r²SCAN predicts that monoclinic Ba2Zn2Ge3 [#12] has a cell volume V of 754.3 Å³, a number of formula units Z of 4 and a volume per atom of 26.94 Å³.
SevenNet-l3i5 (machine-learned potential) gives trigonal silicon carbide (SiC) [#156] a cell volume V of 65.71 Å³, a number of formula units Z of 3 and a volume per atom of 10.95 Å³.
rVV10 predicts that C24H18NPS [P-1] has a cell volume V (90 atoms) of 914.4 Å³.
PET-OMat-S+D3(BJ) (machine-learned potential) predicts that tetragonal Pb9TiO11 [#75] has a cell volume V (21 atoms) of 386.7 Å³.
r²SCAN gives rhombohedral Li2BeSi [#166] a cell volume V (hexagonal axes) of 339.6 Å³ and a number of atoms in the cell of 24.
r²SCAN gives orthorhombic Mo2RhPt [#65] a cell volume V (Z = 2) of 118.9 Å³ and a volume per atom of 14.86 Å³.
OFR2 predicts that cubic RhSn2 [#225] has a cell volume V of 253.0 Å³ and a number of atoms in the cell of 12.
PET-OMAD-S (machine-learned potential) predicts that tetragonal MgPd6In [#123] has a cell volume V of 122.1 Å³ and a number of formula units Z of 1.
PET-OMat-S (machine-learned potential) predicts that orthorhombic Co2Al13Zn [#38] (remark: doubtful: it relaxed to a cell whose proportions differ from the given one's by over 8%) has a cell volume V (32 atoms) of 481.2 Å³ and a volume per atom of 15.04 Å³.
r²SCAN predicts that Cr2MnC2 [Pnma] has a cell volume V of 181.0 Å³ and a number of formula units Z of 4.
MEAM (force field) predicts that tetragonal MnFeNi2 [#119] (remark: not the ground state) has a cell volume V of 92.75 Å³ and a number of atoms in the cell of 8.
MS-PBEl gives SrPdGa2Si [C2] a cell volume V of 195.6 Å³, a number of formula units Z of 2 and a volume per atom of 19.56 Å³.
PBE predicts that orthorhombic Mn2HfSi2 [#57] has a cell volume V of 271.0 Å³, a number of formula units Z of 4 and a volume per atom of 13.55 Å³.
r²SCAN predicts that CaNi3Mn4O12 [Im-3] has a cell volume V (40 atoms) of 372.0 Å³.
PET-OMAD-S (machine-learned potential) predicts that tetragonal ZnTlAlS4 [#82] has a cell volume V of 308.9 Å³, a number of formula units Z of 2 and a volume per atom of 22.06 Å³.
r²SCAN gives thiospinel tricobalt tetrasulfide a cell volume V of 793.4 Å³ and a number of formula units Z of 8.
r²SCAN predicts that LiBiO2 [R-3m] has a cell volume V (hexagonal axes) of 161.2 Å³, a number of formula units Z of 3 and a volume per atom of 13.43 Å³.
SevenNet-0 (machine-learned potential) predicts that orthorhombic WMo [#67] has a cell volume V of 129.0 Å³ and a number of formula units Z of 4.
AM05 predicts that rhombohedral NiCu2In4 [#166] has a cell volume V (hexagonal axes, 21 atoms) of 400.8 Å³.
r²SCAN gives tetragonal MnCuAl2 [#139] a cell volume V (8 atoms) of 107.5 Å³.
PET-OMat-S (machine-learned potential) gives rhombohedral Ge2SSe [#166] a cell volume V (hexagonal axes) of 513.7 Å³ and a number of atoms in the cell of 24.
PET-OMAD-S (machine-learned potential) gives hexagonal AlHfZn4 [#191] a cell volume V of 92.67 Å³ and a number of atoms in the cell of 6.
r2SCAN+rVV10 predicts that monoclinic Tl3ScCl6 [#14] has a cell volume V of 579.8 Å³ and a number of formula units Z of 2.
AM05 predicts that tetragonal SnHfO2S [#123] has a cell volume V (5 atoms) of 84.35 Å³.